First-principles data

Task: estimate the r2SCAN result for Na$_{3}$La$_{2}$B$_{3}$O$_{9}$ (Amm2, orthorhombic).
Answer: electron density of states mass 0.60 m_e, effective density of conduction states at 300 K 1.2e+19 per cm³, distance to the next conduction band 1.09 eV, hole mass 5.2 m_e, hole density of states mass 7.0 m_e and effective density of valence states at 300 K 4.6e+20 per cm³

Q: What does HSE06 with spin–orbit coupling give for holes in Mg$_{4}$GeSi (P4/mmm, tetragonal)?
A: The Seebeck coefficient at 900 K (doping 1e+18 per cm³) is 32 μV/K, the Seebeck coefficient at 900 K (doping 1e+19 per cm³) is 265 μV/K, the Seebeck coefficient at 900 K (doping 1e+20 per cm³) is 290 μV/K and the Seebeck coefficient at 900 K (doping 1e+21 per cm³) is 120 μV/K.

Q: What does r2SCAN+rVV10 with HSE06 band edges give for a substitutional Cl impurity at the Se site (Cl$_{Se}$) in Mg$_{2}$P$_{2}$Se$_{6}$ (R$\bar{3}$, rhombohedral)?
A: The transition level above valence band (+1/0) is 1.05 eV, the transition level below conduction band (+1/0) is 1.95 eV, the transition level above valence band (0/-1) is 1.35 eV and the transition level below conduction band (0/-1) is 1.65 eV.

Q: What does r2SCAN with HSE06 band edges give for interstitial O in Mg2GeO4 (Fd-3m) (remark: further charges may be stable)?
A: The zero phonon line (electron capture at charge +1) is 3.90 eV, the relaxation energy (electron capture at charge +1) is 1.47 eV, the mean phonon energy (electron capture at charge +1) is 81 meV, the lower bound on the Huang Rhys factor (electron capture at charge +1) is 18.1, the classical barrier to nonradiative capture (electron capture at charge +1) is 1.01 eV and the emission peak if radiative (electron capture at charge +1) is 2.44 eV.